Computed values

formula & symmetry & functional & result \\
\hline
LaFeCoB2 & I-4m2, no. 119 & DFT-LDA & volume of the conventional unit cell 127.6 Å³; number of formula units Z 2 \\
HfTe & P4/nmm & r2SCAN+D4 & unit cell volume 100.8 Å³; number of atoms in the cell 4 \\
Li4LaNbN4 & P2/m, no. 10 & DFT (PBEsol) & conventional cell volume (10 atoms) 110.9 Å³; volume per atom 11.09 Å³ \\
half-Heusler ScPtSb & F-43m, no. 216 & r2SCAN meta-GGA & unit cell volume 256.2 Å³; number of formula units Z 4 \\
MgCd3Se2Te2 & P3m1, no. 156 & PET-MAD-S 1.6+D3(BJ) (machine-learned potential) & unit-cell volume 248.0 Å³; number of atoms in the cell 8; volume per atom 30.99 Å³ \\
indium orthotantalate & C2/m, no. 12 & r2SCAN meta-GGA & cell volume (Z = 4) 343.6 Å³ \\
Fe4O3F5 & Cm & r2SCAN+U & unit cell volume 539.5 Å³; number of atoms in the cell 48 \\
V2Se & P4/nmm, no. 129 & r2SCAN+rVV10 & cell volume 95.34 Å³; number of atoms in the cell 6 \\
Ga4Se3Te3 & Cm, no. 8 & PBE+D3(BJ) & unit-cell volume 490.7 Å³; number of formula units Z 2 \\
Ag2CuAl & I-4m2, no. 119 & MACE-MPA-0 (machine-learned potential) & unit-cell volume (Z = 2) 124.8 Å³; volume per atom 15.60 Å³ \\
ErYO2(SeO4) & P2_1/m, no. 11 & r2SCAN+rVV10 & unit cell volume 229.9 Å³; number of atoms in the cell 18 \\
Ta3Nb3PN5 & C2, no. 5 & DFT (PBEsol) & volume of the unit cell 276.1 Å³; number of formula units Z 2 \\